At the DFT (r2SCAN) level, a (100) slab of Heusler MnNi2Sb [Fm-3m] (terminated by a half-occupied layer of Ni, with MnSb beneath) shows a γ_surf of 1.46 J m-2. At the DFT (r2SCAN) level, FeSi-type CoSi shows an average Bader volume of Co of 10.9 Å3 and an average Bader volume of Si of 10.2 Å3. According to DFT (r2SCAN), hexagonal CaRh3SnGe (calcium rhodium tin germanide) [P-6m2] has a computed band-gap energy of 0.00 eV. According to DFT (r2SCAN), cubic Zr-Ir-Bi compound ZrIrBi [F-43m] has a CBM effective mass of 0.11 m₀.